Crystal & Symmetry & Functional & Principal EFG component V$_{zz}$ at the Sr site [×10²¹ V/m²] & Strontium electric field gradient (EFG) asymmetry parameter & Sr quadrupolar coupling constant C$_Q$ (absolute value) [MHz] & Highest Sr NQR frequency [MHz] & Principal EFG component V$_{zz}$ at the Y site [×10²¹ V/m²] & Yttrium electric field gradient (EFG) asymmetry parameter \\
\hline
SrYGa3 & Cmcm & r2SCAN & -0.61 & 0.44 & 4.46 & 0.732 & -1.74 & 0.62 \\